Computed values

AlLa [Cmcm, No. 63] was studied in r2SCAN meta-GGA, where its CIE L* equals 83, its a* coordinate in CIELAB color space equals 0.00, its colour coordinate b* equals -1 and its chroma (C*ab) equals 1.
FeMnZr2 [Fm-3m, No. 225] was studied in r2SCAN meta-GGA, where its CIE L* equals 73, its a* coordinate in CIELAB color space equals 0.00, its colour coordinate b* equals -1 and its chroma (C*ab) equals 1.
Within r2SCAN meta-GGA, Pt5Sc6 [Immm, No. 71] is found to have a CIE L* of 73, an a* coordinate in CIELAB color space of 7, a colour coordinate b* of 19 and a chroma (C*ab) of 20.
Ir2CuInB [P4/mmm] was studied in r2SCAN meta-GGA, where its CIE L* equals 72, its a* coordinate in CIELAB color space equals -1, its colour coordinate b* equals 5 and its chroma (C*ab) equals 5.